When the H_i–V_O pair in zirconium orthosilicate (space group No. 141) is calculated with PBE0, the (2-/1-) thermodynamic transition level above the valence band edge is 5.96 eV and the (3-/2-) thermodynamic transition level above the valence band edge is 6.56 eV.
When BaNb4O6 (space group No. 123) is calculated with r2SCAN meta-GGA, the imaginary part of the dielectric constant due to interband transitions at 3 eV is 12 and the imaginary part of the dielectric constant due to interband transitions at 5 eV is 6.3.